trigonal MgAs₂O₆ (P3̄1m) was studied in DFT-PBEsol, where its lowest optical phonon at the zone centre (negative if imaginary) equals 189.2 cm⁻¹, its mean electronic relative permittivity equals 3.741, its long-wavelength refractive index (mean over directions) equals 1.934 and its birefringence (extraordinary less ordinary index) equals -0.227. rhombohedral GaAl₂B₂As₅ (R3m) was studied in PET-MAD-S 1.6 (machine-learned potential), where its lowest optical phonon at the zone centre (negative if imaginary) equals 57.45 cm⁻¹, its mean lattice thermal conductivity at 300 K equals 37.08 W/(m K), its lattice thermal conductivity across the c axis at 300 K equals 43.43 W/(m K) and its mean lattice thermal conductivity at 300 K with a single isotope of each element equals 37.67 W/(m K). Within PET-OMat-S+D3(BJ) (machine-learned potential), monoclinic ScInS₃ (P2₁/m) ([010] axis strained uniaxially by +0.75%) is found to have a lowest optical phonon at the zone centre (negative if imaginary) of 29.99 cm⁻¹. tetragonal In₃NbTe₂ (I4/mmm) was studied in MACE-MPA-0 (machine-learned potential) (remark: doubtful: it relaxed to a cell whose proportions differ from the given one's by over 8%), where its lowest optical phonon at the zone centre (negative if imaginary) equals -59.21 cm⁻¹. orthorhombic In₃AlAs₂Sb₂ (Pmm2) ([010] axis strained uniaxially by +2%) was studied in DFT-PBEsol, where its lowest optical phonon at the zone centre (negative if imaginary) equals 35.27 cm⁻¹. Within CHGNet 0.3.0 (machine-learned potential), hexagonal YPd₂Ga (P6₃/mmc) (pressure: 9 GPa) is found to have a lowest optical phonon at the zone centre (negative if imaginary) of 53.80 cm⁻¹. Ti2ZrNi4Sb4 (I-42m) (+3% shear strain between [100] and [001]) was studied in PET-OMat-S (machine-learned potential), where its lowest optical phonon at the zone centre (negative if imaginary) equals 91.58 cm⁻¹. Within DFT-r2SCAN, La3As2Bi (P-3m1) is found to have a lowest optical phonon at the zone centre (negative if imaginary) of 67.98 cm⁻¹.